Computed values

tetragonal SiS2 in I-42d, +1.6% biaxial strain in the (110) plane
functional: HSE06
computed band gap: 4.26 eV

NaP2 in No. 12
functional: r2SCAN
m_h at 12° to the (001) plane normal: 0.51 mₑ
hole effective mass at 12° from the a axis: 0.56 mₑ
b-axis hole mass m_h,b: 0.86 mₑ

IrO6RaRh in No. 149
functional: r2SCAN
computed band gap including spin-orbit coupling: 0.00 eV

BaNa4Se6Si2 in No. 5
functional: r2SCAN+rVV10
computed direct gap E_g^dir: 3.09 eV

Ag8InSn2 in C2/m
functional: r2SCAN
Fermi-level density of states: 0.29 per eV per atom

Pt9SbZr2 in No. 123
functional: r2SCAN
Im ε_inter at ħω = 3 eV: 28
Im ε_inter at ħω = 5 eV: 10

BaGeMg3N4 in No. 8
functional: r2SCAN
electron effective mass for density of states calculations: 0.62 mₑ
effective density of states in the conduction band at 300 K: 1.2e+19 cm^-3
splitting between the lowest and second-lowest conduction bands: 0.91 eV
hole effective mass m_p*: 2.1 mₑ
DOS effective mass m*_DOS (holes): 4.2 mₑ
hole effective density of states (Nv) at 300 K: 2.1e+20 cm^-3

BaGa2O4 in P6322, (0001) surface, ending in Ga over 3 O, from the bulk band edges
functional: HSE06
surface IP: 7.38 eV

Y3Pd7Ga4 in C2/m
functional: r2SCAN
Im ε_inter at ħω = 3 eV: 12
Im ε_inter at ħω = 5 eV: 5.7

Cu2In2STe3(20-1) slab in No. 5, top layer Te, then In, Te and In, from the bulk band edges
functional: HSE06
surface IP: 5.16 eV

Zr3Ru2RhGa3 in P-62m, 99Ru Mössbauer spectrum
functional: r2SCAN
Ru IS vs. Ru metal: 0.01 mm/s
eQV_zz(Ru): 0.75 mm/s
electric field gradient V_zz at Ru: 9.69 ×10²¹ V/m²
η of the EFG at Ru: 0.00

perovskite LaLuO3 (100) deposited on tetragonal SnO2 (100)
functional: r2SCAN+rVV10
work of separation per unit area: 2.14 J m⁻²
closest atomic contact across the interface: 2.02 angstrom
interface dipole (ID): -1.77 eV

AsHfNbP in No. 186
functional: r2SCAN
crystallographic density D_x: 8.744 g/cc
nearest-neighbor distance averaged over all atoms: 2.555 angstrom
unit cell dimension a: 3.686 angstrom
length of lattice vector c: 12.18 angstrom
average distance from the Nb site to its 6 nearest neighbors: 2.605 angstrom

Pt3Rb2S4 in No. 69
functional: LDA
reciprocal of the direction-averaged inverse hole effective mass: 0.966 mₑ

F6HoKRb2 in No. 14
functional: r2SCAN
remark: 4f levels left out
ΔE_hull: 0.0 meV atom⁻¹
crystallographic density D_x: 4.14 g/cc

AlNbO6Sr2 in No. 225
functional: N12-SX
volume per atom: 11.7 Å³/atom

CrV3 in No. 225
functional: PET-OMAD-S (machine-learned potential)
lowest ω_opt(Γ) (< 0 if imaginary): 195.8 1/cm

Al4Au3Ca2Si in No. 115
functional: r2SCAN
Fermi-level density of states: 0.40 per eV per atom

CuMg4Ni in No. 124
functional: r2SCAN
plasma energy: 5.76 eV
rms band velocity at the Fermi level: 7.70 ×10⁵ m/s
resistivity–mean free path product (ρλ): 12.2 ×10⁻¹⁶ Ω m²
smallest principal plasma frequency: 5.11 eV
maximum plasma frequency: 6.06 eV
electrical resistivity times electron mean free path (ρ·λ) for transport along the best axis: 11.2 ×10⁻¹⁶ Ω m²

Br6CaLaRb in No. 163
functional: r2SCAN+rVV10
volume per atom: 38.9 Å³/atom

CsPdRbSe2 in No. 44, neutral O interstitial (O_{i}), 35-atom cell, from the pure elements
functional: HSE06
remark: doubtful: it includes the strain energy of another functional's geometry
formation enthalpy: -0.89 eV

GeSSc2Te3 in No. 160, +0.5% biaxial strain in the (0001) plane
functional: rVV10
remark: without LO-TO splitting
ω_max(Γ): 263 1/cm

argyrodite-type Ag7S6Ta in No. 7, W substituting for Ta (W_{Ta})
functional: r2SCAN with HSE06 band edges
remark: further charges may be stable
emission linewidth at 300 K for hole capture by the 0 charge state: 0.26 eV

Co3Ni in No. 194
functional: r2SCAN
remark: without LO-TO splitting
ω_max(Γ): 296 1/cm